Crystal  Symmetry  System  Method  Remark  Result
Mg3BN3  No. 123  Va_{Mg}, Wyck. 2h, x/a = 0.5, y/b = 0.5, z/c = 0.26  r2SCAN with HSE06 band edges  further charges may be stable  number of unpaired electrons (q = -1) 1; number of unpaired electrons (q = -2) 0.00
CaSc2O4  No. 227  Zr_{Sc}  r2SCAN with HSE06 band edges  further charges may be stable  number of unpaired electrons (q = +1) 0.00; number of unpaired electrons (q = 0) 1
anatase TiO2  No. 141  Pd_{i}  r2SCAN with HSE06 band edges  further charges may be stable  number of unpaired electrons (q = +4) 0.00; number of unpaired electrons (q = +2) 0.00; number of unpaired electrons (q = +1) 1; number of unpaired electrons (q = 0) 0.00
Sr2RhTaO6  No. 87  F_{O}, Wyck. 8h, x/a = 0.22, y/b = 0.29, z/c = 0  r2SCAN with HSE06 band edges  further charges may be stable  number of unpaired electrons (q = +1) 0.00; number of unpaired electrons (q = 0) 1